DFT results

NaGdTi2O6 (Pmc21, No. 26) by r²SCAN+U (remark: without LO-TO splitting) → highest optical phonon frequency at Γ 819 1/cm
Fr2RbCeCl6 (Fm-3m) by r²SCAN+U → Ce magnetic moment 0.99 μ_B
Ag5F (Cmmm, No. 65) by DFT-r2SCAN → volume-normalized absorption cross section of a small nanosphere in water (400–700 nm) 43 μm²/μm³, volume-normalized absorption cross section of a small nanosphere in water (700–1350 nm) 5.3 μm²/μm³
La3Pt2Sn4 (C2/m, No. 12) by DFT-r2SCAN (remark: metallic, and in good metals electrons carry most of the heat) → Pugh ratio (K/G) 2.38, longitudinal speed of sound 3.59 km/s, v_t 1.87 km/s, average acoustic velocity 2.09 km/s, Debye temp. 206 K, glass limit of κ_lat 0.45 W/(m·K)